{"formula": "Sc₃PtNi₂", "sg": "P4/mmm", "xc": "PBEsol+DMFT", "largest long-lived d-shell local moment in the paramagnetic state [Bohr magnetons]": 0.066, "maximum equal-time d-shell moment [Bohr magnetons]": 1.006, "m*/m_band": 1.127}
{"formula": "ZrTi₃S₈", "sg": "R3̄m", "case": "at p = 3 GPa", "xc": "PBEsol+DMFT", "largest long-lived d-shell local moment in the paramagnetic state [Bohr magnetons]": 0.000, "maximum equal-time d-shell moment [Bohr magnetons]": 1.442}
{"formula": "Na₂MnSnI₆", "sg": "R3", "xc": "PBEsol+DMFT", "largest long-lived d-shell local moment in the paramagnetic state [Bohr magnetons]": 4.872, "maximum equal-time d-shell moment [Bohr magnetons]": 4.886}
{"formula": "Li₂NbF₆", "sg": "P312", "xc": "PBEsol+DMFT", "largest long-lived d-shell local moment in the paramagnetic state [Bohr magnetons]": 0.933, "maximum equal-time d-shell moment [Bohr magnetons]": 1.336}